First-principles data

r2SCAN+rVV10 predicts that Ca2IrNi (R3m, no. 160) has a largest spin moment within a sphere of 0.25 μB. r2SCAN+U+rVV10 gives Cl5Fr2MoO (I4mm, no. 107) a largest spin moment within a sphere of 0.42 μB. r2SCAN+U+rVV10 predicts that Br8Hg3Mn (R-3m, no. 166) has a largest spin moment within a sphere of 4.58 μB. Experiment gives F3Fe (Fd-3m) an ordered moment of 3.32 μB (pyrochlore, for Fe, neutron diffraction). r2SCAN+U predicts that pyrochlore F3Fe has a largest spin moment within a sphere of 4.10 μB. DFT-r2SCAN predicts that MnNiP2 (Pmn21, no. 31) has a largest spin moment within a sphere of 2.10 μB, a mean spin splitting in the top 1 eV of filled states of 0.076 eV, a mean spin splitting in the bottom 1 eV of empty states of 0.082 eV, a largest spin polarisation of a current of 6 % and a best other order less best altermagnet of 6.8 meV per magnetic atom. r2SCAN+U predicts that MgFeV(P2O7)2 (P1) has a largest spin moment within a sphere of 4.04 μB. DFT-r2SCAN gives CrNiSi (Pnma) a largest spin moment within a sphere of 2.96 μB and a best other order less best altermagnet of -61 meV per magnetic atom. DFT-r2SCAN predicts that Na2NpPbS4 (P2/m, no. 10) has a largest spin moment within a sphere of 2.96 μB. r2SCAN+rVV10 gives GdOBr (P4/nmm) a largest spin moment within a sphere of 6.85 μB. r2SCAN+rVV10 gives Br6Fr2Tc (Fm-3m, no. 225) a largest spin moment within a sphere of 2.21 μB. DFT-r2SCAN gives CrAu5 (Cmmm) a largest spin moment within a sphere of 3.83 μB. DFT-r2SCAN gives CmPd3 (Pm-3m, no. 221) a largest spin moment within a sphere of 6.76 μB.